Simulation summary

Task: estimate the r2SCAN+rVV10 result for spinel ZnIn2O4 [Fd-3m].
Answer: volume of the unit cell 704.5 Å³ and number of atoms in the cell 56

Task: estimate the r2SCAN+D3(BJ) result for rhombohedral Sn4SeSO6 [R3m].
Answer: volume of the unit cell (hexagonal axes) 597.7 Å³ and number of atoms in the cell 36

Q: What does PET-OMat-S (machine-learned potential) give for rhombohedral CoPt2NiSi2 [R3m]?
A: The cell volume V (hexagonal axes) is 249.7 Å³ and the number of atoms in the cell is 18.

Q: What does r²SCAN give for rhombohedral Ga3Al2P2Bi3 [R3m]?
A: The volume of the unit cell (hexagonal axes) is 807.9 Å³ and the number of atoms in the cell is 30.

Q: What does r²SCAN give for rhombohedral Hf2Mn3Ge [R-3m]?
A: The unit cell volume (hexagonal axes) is 283.5 Å³ and the number of atoms in the cell is 18.

Task: estimate the AM05 result for cubic ordered ZnS0.25Se0.75 [P-43m].
Answer: cell volume (8 atoms) 178.6 Å³

Task: estimate the TM result for tetragonal CoGaAl [P42/mmc].
Answer: volume of the unit cell (6 atoms) 86.43 Å³

Q: What does r²SCAN give for orthorhombic IrCuGaAl [Cmme]?
A: The unit cell volume is 214.2 Å³ and the number of atoms in the cell is 16.

Q: What does r²SCAN give for monoclinic Li3Ni4MnO8 [C2/m]?
A: The volume of the conventional unit cell is 275.2 Å³, the number of atoms in the cell is 32 and the volume per atom is 8.600 Å³.

Task: estimate the HSE06 result for tetragonal CsNa2TaS4 [I-42m].
Answer: unit-cell volume 480.4 Å³, number of formula units Z 2 and volume per atom 30.03 Å³

Q: What does WC give for B1 aluminum phosphide?
A: The unit cell volume is 128.4 Å³ and the number of atoms in the cell is 8.

Task: estimate the r²SCAN result for rhombohedral MnGaSbS [R3m] (remark: not the ground state).
Answer: volume of the conventional unit cell (hexagonal axes, Z = 3) 308.0 Å³ and volume per atom 25.66 Å³